sX-LDA run on indium gallium aluminum phosphide In2Ga2AlP5 (R3m) finished: calculated energy gap = 1.29 eV
HSE06 run on yttrium gallium oxide YGaO3 (Pm-3m), lattice parameters set to LaGaO3 values finished: calculated energy gap = 4.16 eV